Simulation summary

Calculations on C$_{16}$H$_{16}$F$_{3}$NO$_{4}$ (No. 2) with r2SCAN+rVV10 yield a 2p-projected electron count per C site in the occupied bands of 2.6, an occupied C 2p band center relative to the valence band maximum of -5.92 eV, a 1s-projected electron count per H site in the occupied bands of 0.7, an occupied H 1s band center relative to the valence band maximum of -5.99 eV, a 2p-projected electron count per O site in the occupied bands of 4.4 and an occupied O 2p band center relative to the valence band maximum of -4.62 eV.
With DFT-r2SCAN, we obtain for La2Ni3GaSn4 (P-4m2) a 5d-projected electron count per La site in the occupied bands of 2.2, a normalized first moment of the occupied La 5d projected density of states about E$_{F}$ of -2.42 eV, a 4f-projected electron count per La site in the occupied bands of 0.2, a normalized first moment of the occupied La 4f projected density of states about E$_{F}$ of -1.55 eV, a 3d-projected electron count per Ni site in the occupied bands of 8.9 and a normalized first moment of the occupied Ni 3d projected density of states about E$_{F}$ of -1.73 eV.
With DFT-r2SCAN, we obtain for Hf$_{2}$ZnGa (No. 38) a 4p-projected electron count per Ga site in the occupied bands of 2.7 and a normalized first moment of the occupied Ga 4p projected density of states about E$_{F}$ of -2.78 eV.
Calculations on ScZrCuZn (No. 216) with DFT-r2SCAN yield a 3d-projected electron count per Sc site in the occupied bands of 2.0, a normalized first moment of the occupied Sc 3d projected density of states about E$_{F}$ of -1.67 eV, a 4d-projected electron count per Zr site in the occupied bands of 3.5, a normalized first moment of the occupied Zr 4d projected density of states about E$_{F}$ of -1.71 eV, a 3d-projected electron count per Cu site in the occupied bands of 9.7 and a normalized first moment of the occupied Cu 3d projected density of states about E$_{F}$ of -3.17 eV.
With r2SCAN+U, we obtain for BiMnO$_{4}$ (No. 13) a 6s-projected electron count per Bi site in the occupied bands of 1.4, an occupied Bi 6s band center relative to the valence band maximum of -8.66 eV, a 6p-projected electron count per Bi site in the occupied bands of 1.1, an occupied Bi 6p band center relative to the valence band maximum of -4.29 eV, a 3d-projected electron count per Mn site in the occupied bands of 4.8 and an occupied Mn 3d band center relative to the valence band maximum of -4.06 eV.
Calculations on Ca$_{8}$Pd$_{2}$Cu (No. 8) with DFT-r2SCAN yield a 4d-projected electron count per Pd site in the occupied bands of 9.7, a normalized first moment of the occupied Pd 4d projected density of states about E$_{F}$ of -3.04 eV, a 3d-projected electron count per Cu site in the occupied bands of 9.9 and a normalized first moment of the occupied Cu 3d projected density of states about E$_{F}$ of -2.87 eV.
With DFT-r2SCAN, we obtain for double perovskite calcium orthotellurate a 5s-projected electron count per Te site in the occupied bands of 0.6, an occupied Te 5s band center relative to the valence band maximum of -8.57 eV, a 5p-projected electron count per Te site in the occupied bands of 1.2, an occupied Te 5p band center relative to the valence band maximum of -4.68 eV, a 2p-projected electron count per O site in the occupied bands of 5.2 and an occupied O 2p band center relative to the valence band maximum of -1.74 eV.
Calculations on BaIrSnGe$_{2}$ (No. 107) with DFT-r2SCAN yield a 5p-projected electron count per Sn site in the occupied bands of 2.8, a normalized first moment of the occupied Sn 5p projected density of states about E$_{F}$ of -3.03 eV, a 4s-projected electron count per Ge site in the occupied bands of 1.6, a normalized first moment of the occupied Ge 4s projected density of states about E$_{F}$ of -8.35 eV, a 4p-projected electron count per Ge site in the occupied bands of 2.8 and a normalized first moment of the occupied Ge 4p projected density of states about E$_{F}$ of -3.05 eV.
With DFT-r2SCAN, we obtain for SrAg$_{5}$Ga$_{2}$ (No. 71) a 4d-projected electron count per Ag site in the occupied bands of 9.8, a normalized first moment of the occupied Ag 4d projected density of states about E$_{F}$ of -4.94 eV, a 4s-projected electron count per Ga site in the occupied bands of 1.5, a normalized first moment of the occupied Ga 4s projected density of states about E$_{F}$ of -6.40 eV, a 4p-projected electron count per Ga site in the occupied bands of 2.8 and a normalized first moment of the occupied Ga 4p projected density of states about E$_{F}$ of -2.47 eV.
Calculations on C$_{13}$H$_{19}$NO$_{3}$ (No. 4) with r2SCAN+rVV10 yield a 2p-projected electron count per C site in the occupied bands of 2.8, an occupied C 2p band center relative to the valence band maximum of -5.09 eV, a 1s-projected electron count per H site in the occupied bands of 0.7, an occupied H 1s band center relative to the valence band maximum of -5.49 eV, a 2p-projected electron count per O site in the occupied bands of 4.6 and an occupied O 2p band center relative to the valence band maximum of -4.21 eV.
Calculations on Na2USe3 (C2/m) with r2SCAN+rVV10 yield a 6d-projected electron count per U site in the occupied bands of 2.4, a 5f-projected electron count per U site in the occupied bands of 2.9, a normalized first moment of the occupied U 5f projected density of states about E$_{F}$ of -1.05 eV, a 4p-projected electron count per Se site in the occupied bands of 4.7 and a normalized first moment of the occupied Se 4p projected density of states about E$_{F}$ of -2.74 eV.
Calculations on K2Ag2Au (Immm) with DFT-r2SCAN yield a 3p-projected electron count per K site in the occupied bands of 6.0, a normalized first moment of the occupied K 3p projected density of states about E$_{F}$ of -15.35 eV, a 4d-projected electron count per Ag site in the occupied bands of 9.9, a normalized first moment of the occupied Ag 4d projected density of states about E$_{F}$ of -4.63 eV, a 5d-projected electron count per Au site in the occupied bands of 9.9 and a normalized first moment of the occupied Au 5d projected density of states about E$_{F}$ of -4.01 eV.
Calculations on In$_{2}$(SO$_{4}$)$_{3}$·5H$_{2}$O (No. 2) with r2SCAN+rVV10 yield a 5s-projected electron count per In site in the occupied bands of 0.5, an occupied In 5s band center relative to the valence band maximum of -6.78 eV, a 5p-projected electron count per In site in the occupied bands of 0.8, an occupied In 5p band center relative to the valence band maximum of -5.04 eV, a 1s-projected electron count per H site in the occupied bands of 0.4 and an occupied H 1s band center relative to the valence band maximum of -6.85 eV.
Calculations on beta-Mn-type Mo$_{3}$Co$_{2}$N with DFT-r2SCAN yield a 4d-projected electron count per Mo site in the occupied bands of 5.1, a normalized first moment of the occupied Mo 4d projected density of states about E$_{F}$ of -3.10 eV, a 3d-projected electron count per Co site in the occupied bands of 7.7, a normalized first moment of the occupied Co 3d projected density of states about E$_{F}$ of -2.45 eV, a 2p-projected electron count per N site in the occupied bands of 4.0 and a normalized first moment of the occupied N 2p projected density of states about E$_{F}$ of -6.66 eV.
Calculations on KNbH$_{2}$Cl$_{8}$ (No. 2) with r2SCAN+rVV10 yield a 3p-projected electron count per K site in the occupied bands of 6.0, an occupied K 3p band center relative to the valence band maximum of -11.24 eV, a 4d-projected electron count per Nb site in the occupied bands of 3.4, a 1s-projected electron count per H site in the occupied bands of 0.4, an occupied H 1s band center relative to the valence band maximum of -4.72 eV and a 3p-projected electron count per Cl site in the occupied bands of 5.4.
With DFT-r2SCAN, we obtain for CrMnRuSi (No. 216) a 3p-projected electron count per Si site in the occupied bands of 3.0 and a normalized first moment of the occupied Si 3p projected density of states about E$_{F}$ of -4.40 eV.